Simulation summary

| Compound | Symmetry | Theory | Result |
|---|---|---|---|
| Ir2Rh3Ni2 | P-1 | PET-OMat-S (machine-learned potential) | unit cell volume (Z = 1) 93.41 Å³ |
| rock-salt strontium polonide | - | HSE06 | unit cell volume 320.8 Å³; number of atoms in the cell 8 |
| orthorhombic GaAlPBi | Pmm2 | BLYP | unit cell volume 113.8 Å³; number of formula units Z 1 |
| rhombohedral LaSr4 | R-3m | PET-OMAD-S (machine-learned potential) | unit cell volume (hexagonal axes, Z = 3) 692.1 Å³ |